Computed values

PbFe2F8 (lead iron fluoride) in #97 by PBE+U => unit cell volume (Z = 2) 332.6 Å³
RbKAu2Se2 (rubidium potassium gold selenide) in #164 by PET-OMat-S+D3(BJ) (machine-learned potential) => cell volume 167.6 Å³, number of formula units Z 1
As1 Bi1 K2 Mg2 in #99 by r²SCAN+SOC => unit cell volume (6 atoms) 180.6 Å³, volume per atom 30.11 Å³
WSSe in Pnma by rVV10 => unit cell volume 241.7 Å³, number of formula units Z 4, volume per atom 20.14 Å³
intermetallic Ti3MoAl2 in #164 by r²SCAN => conventional cell volume 95.82 Å³, number of formula units Z 1
Cr3Mn3Zn2C2 (chromium manganese zinc carbide) in #99 by r²SCAN+rVV10 (remark: doubtful) => volume of the conventional unit cell 123.1 Å³, number of formula units Z 1, volume per atom 12.31 Å³
Hf1 O8 Si1 Sn2 in #6 by r²SCAN => cell volume (12 atoms) 133.3 Å³, volume per atom 11.11 Å³
orthorhombic BaGe2 by r²SCAN => volume of the unit cell (24 atoms) 735.4 Å³
CsNb9Se18 in P-3m1 by r²SCAN => conventional cell volume (Z = 1) 952.6 Å³
Ga1 O6 Pb2 Sb1 in #123 by SevenNet-l3i5 (machine-learned potential) => cell volume V (10 atoms) 130.0 Å³
BiGaO3 (bismuth gallium oxide) in #167 by MS0 => unit cell volume (hexagonal axes, 30 atoms) 350.1 Å³
Hf4Fe4Ge7 in I4/mmm by r²SCAN => unit cell volume (60 atoms) 921.0 Å³, volume per atom 15.35 Å³